Calculated properties

Co1 Mn3 in No. 71 by r²SCAN + spin-orbit coupling → orbital moments (spins along a, Co) 0.048 μB, orbital moments (spins along b, Co) 0.048 μB
Co7 Hf2 in No. 69 by r²SCAN + spin-orbit coupling → orbital moments (spins along c, Hf) -0.020 μB
As2 Mn1 Ti1 in No. 164 by r²SCAN + spin-orbit coupling → orbital moments (spins along c, Ti) -0.010 μB, orbital moments (spins along c, As) 0.002 μB, orbital moments (spins along a, Ti) -0.005 μB, orbital moments (spins along a, As) 0.002 μB
Fe2 Ni1 Ti1 in No. 123 by r²SCAN + spin-orbit coupling → orbital moments (spins along c, Ti) -0.008 μB, orbital moments (spins along c, Ni) 0.018 μB, orbital moments (spins along a, Ni) 0.021 μB
Ni1 Pt2 Sc1 in No. 123 by r²SCAN + spin-orbit coupling → orbital moments (spins along a, Pt) 0.030 μB
CrRuAs in Pnma by r²SCAN + spin-orbit coupling → orbital moments (spins along a, Ru) -0.002 μB, orbital moments (spins along b, Ru) 0.003 μB
Co1 La2 Ni3 P4 in No. 115 by r²SCAN + spin-orbit coupling → orbital moments (spins along c, Co) 0.060 μB, orbital moments (spins along a, Co) 0.046 μB
Mn2 O6 Ra1 Sr1 in No. 194 by r²SCAN + spin-orbit coupling → orbital moments (spins along c, Mn) -0.010 μB
Ir1 O6 Ru1 Sr2 in No. 148 by r²SCAN + spin-orbit coupling → orbital moments (spins along c, Ru) 0.029 μB, orbital moments (spins along c, Ir) 0.044 μB, orbital moments (spins along c, O) 0.004 μB, orbital moments (spins along a, Ru) 0.032 μB, orbital moments (spins along a, Ir) 0.062 μB, orbital moments (spins along a, O) 0.007 μB
Cr1 Mn1 Zr1 in No. 74 by r²SCAN + spin-orbit coupling → orbital moments (spins along a, Zr) 0.004 μB, orbital moments (spins along a, Cr) -0.029 μB, orbital moments (spins along b, Cr) -0.023 μB
Ni1 Pd5 Zn4 in No. 123 by r²SCAN + spin-orbit coupling → orbital moments (spins along c, Ni) 0.097 μB, orbital moments (spins along a, Ni) 0.081 μB
C4 Cr1 Sc3 in No. 71 by r²SCAN + spin-orbit coupling → orbital moments (spins along [1 0 0], Cr) -0.015 μB